r2SCAN run on Ni2NbSb [P63/mmc] finished: reflectivity at 450 nm = 53 %, reflectivity at 550 nm = 52 %, reflectivity at 633 nm = 54 %, reflectivity at 650 nm = 53 %
r2SCAN run on RuNi3La2Si4 [P-4m2] finished: reflectivity at 450 nm = 47 %, reflectivity at 550 nm = 50 %, reflectivity at 633 nm = 49 %, reflectivity at 650 nm = 49 %
r2SCAN run on Mg3ZnGa4 [C2/m] finished: reflectivity at 450 nm = 78 %, reflectivity at 550 nm = 76 %, reflectivity at 633 nm = 73 %, reflectivity at 650 nm = 73 %
r2SCAN run on Zr6WIr5 [Immm] finished: reflectivity at 450 nm = 50 %, reflectivity at 550 nm = 53 %, reflectivity at 633 nm = 57 %, reflectivity at 650 nm = 57 %
r2SCAN run on CaAu6In [Pm-3] finished: reflectivity at 450 nm = 49 %, reflectivity at 550 nm = 56 %, reflectivity at 633 nm = 64 %, reflectivity at 650 nm = 66 %
r2SCAN run on SrAu2InAl [I-4m2] finished: reflectivity at 450 nm = 55 %, reflectivity at 550 nm = 69 %, reflectivity at 633 nm = 65 %, reflectivity at 650 nm = 65 %
r2SCAN run on Au4Mg2Sr [I4/mmm] finished: reflectivity at 450 nm = 63 %, reflectivity at 550 nm = 66 %, reflectivity at 633 nm = 63 %, reflectivity at 650 nm = 63 %
r2SCAN run on Y2Pt5Zn5 [Pmmm] finished: reflectivity at 450 nm = 43 %, reflectivity at 550 nm = 58 %, reflectivity at 633 nm = 63 %, reflectivity at 650 nm = 65 %
r2SCAN run on CuIr4Y2Si3 [P-4m2] finished: reflectivity at 450 nm = 49 %, reflectivity at 550 nm = 53 %, reflectivity at 633 nm = 57 %, reflectivity at 650 nm = 57 %
r2SCAN run on PuB2C [R-3m] finished: reflectivity at 450 nm = 42 %, reflectivity at 550 nm = 44 %, reflectivity at 633 nm = 44 %, reflectivity at 650 nm = 44 %
r2SCAN run on PtLi2Si3 [P63/mmc] finished: reflectivity at 450 nm = 55 %, reflectivity at 550 nm = 54 %, reflectivity at 633 nm = 54 %, reflectivity at 650 nm = 55 %
r2SCAN run on HfZrAu [I4mm] finished: reflectivity at 450 nm = 56 %, reflectivity at 550 nm = 55 %, reflectivity at 633 nm = 52 %, reflectivity at 650 nm = 50 %
r2SCAN run on RuLa2 [P42/mnm] finished: reflectivity at 450 nm = 52 %, reflectivity at 550 nm = 55 %, reflectivity at 633 nm = 54 %, reflectivity at 650 nm = 55 %
r2SCAN run on Au2PdCa [R-3m] finished: reflectivity at 450 nm = 54 %, reflectivity at 550 nm = 56 %, reflectivity at 633 nm = 59 %, reflectivity at 650 nm = 60 %
r2SCAN run on Ga2ZnIr [Cmcm] finished: reflectivity at 450 nm = 42 %, reflectivity at 550 nm = 47 %, reflectivity at 633 nm = 54 %, reflectivity at 650 nm = 55 %
r2SCAN run on Ca2Pd2P [C2/c] finished: reflectivity at 450 nm = 46 %, reflectivity at 550 nm = 44 %, reflectivity at 633 nm = 48 %, reflectivity at 650 nm = 48 %
r2SCAN run on VWMo6 [P4/mmm] finished: reflectivity at 450 nm = 58 %, reflectivity at 550 nm = 58 %, reflectivity at 633 nm = 61 %, reflectivity at 650 nm = 62 %
r2SCAN run on SrRhAl2 [Cmcm] finished: reflectivity at 450 nm = 38 %, reflectivity at 550 nm = 49 %, reflectivity at 633 nm = 61 %, reflectivity at 650 nm = 62 %
r2SCAN run on Mo2TaSi6 [C222] finished: reflectivity at 450 nm = 51 %, reflectivity at 550 nm = 52 %, reflectivity at 633 nm = 52 %, reflectivity at 650 nm = 52 %
r2SCAN run on Cr2GeC MAX phase finished: reflectivity at 450 nm = 50 %, reflectivity at 550 nm = 47 %, reflectivity at 633 nm = 52 %, reflectivity at 650 nm = 53 %
r2SCAN run on Ni2Pd2Zn3 [R-3m] finished: reflectivity at 450 nm = 50 %, reflectivity at 550 nm = 54 %, reflectivity at 633 nm = 62 %, reflectivity at 650 nm = 62 %
r2SCAN run on Ga3PtCa2 [Cm] finished: reflectivity at 450 nm = 53 %, reflectivity at 550 nm = 54 %, reflectivity at 633 nm = 54 %, reflectivity at 650 nm = 55 %
r2SCAN run on Zn2Ni5Ta [I4/mmm] finished: reflectivity at 450 nm = 60 %, reflectivity at 550 nm = 67 %, reflectivity at 633 nm = 63 %, reflectivity at 650 nm = 61 %
r2SCAN run on Zn3CuY [Cmcm] finished: reflectivity at 450 nm = 44 %, reflectivity at 550 nm = 70 %, reflectivity at 633 nm = 79 %, reflectivity at 650 nm = 80 %
r2SCAN run on Au2Ta3 [I4/mmm] finished: reflectivity at 450 nm = 53 %, reflectivity at 550 nm = 51 %, reflectivity at 633 nm = 51 %, reflectivity at 650 nm = 51 %
r2SCAN run on Cu2Pd4La [I4/mmm] finished: reflectivity at 450 nm = 48 %, reflectivity at 550 nm = 51 %, reflectivity at 633 nm = 53 %, reflectivity at 650 nm = 53 %
r2SCAN run on Sn4Rh3NiLa2 [P-4m2] finished: reflectivity at 450 nm = 40 %, reflectivity at 550 nm = 49 %, reflectivity at 633 nm = 48 %, reflectivity at 650 nm = 48 %
r2SCAN run on CaFe4As3 [Pnma] finished: reflectivity at 450 nm = 38 %, reflectivity at 550 nm = 45 %, reflectivity at 633 nm = 48 %, reflectivity at 650 nm = 49 %
r2SCAN run on SrCaPd2 [Amm2] finished: reflectivity at 450 nm = 44 %, reflectivity at 550 nm = 47 %, reflectivity at 633 nm = 50 %, reflectivity at 650 nm = 52 %
r2SCAN run on GaZrS [P4/nmm] finished: reflectivity at 450 nm = 36 %, reflectivity at 550 nm = 38 %, reflectivity at 633 nm = 45 %, reflectivity at 650 nm = 44 %
r2SCAN run on Y4GeSe2S [P2/m] finished: reflectivity at 450 nm = 26 %, reflectivity at 550 nm = 28 %, reflectivity at 633 nm = 25 %, reflectivity at 650 nm = 24 %
r2SCAN run on RhNb [Pmma] finished: reflectivity at 450 nm = 60 %, reflectivity at 550 nm = 61 %, reflectivity at 633 nm = 62 %, reflectivity at 650 nm = 62 %